1. Cu1 Mg4 Pt1 in I422, #97: PBEsol lowest optical phonon frequency at Γ (imaginary shown as negative) 125.9 cm-1
2. As1 Ga1 In4 Sb4 in R3m, #160: r2SCAN lowest optical phonon frequency at Γ (imaginary shown as negative) 27.33 cm-1
3. In4 S1 Se1 in C2/m, #12, (001) biaxial strain, ε = -1%: HSE06 lowest optical phonon frequency at Γ (imaginary shown as negative) 37.57 cm-1
4. Pb3 Se4 in C2/m, #12: r2SCAN lowest optical phonon frequency at Γ (imaginary shown as negative) 34.38 cm-1